r²SCAN+U predicts that CsLiNpBr5 in C2/c has a volume of 39.3 Å³/atom.

DFT (r2SCAN) predicts that Sc3PtO in Pm-3m has a density of 7.165 g/cm³, a mean distance to the nearest neighbour of 2.335 Å, a lattice constant a of 4.312 Å and a mean distance from the Pt site to its 12 nearest neighbours of 3.049 Å.

DFT (r2SCAN) gives Al2S3 (dialuminum trisulfide) in Cc a formation energy of -1.24 eV/atom. In experiments on Al2S3 (P61), the formation enthalpy is -172.9 kcal/mol (298 K, combustion microbomb calorimetry).

DFT (r2SCAN) predicts that PdTe in R3m has a density of states within about 0.2 eV of the Fermi level of 0.427 states/eV per atom.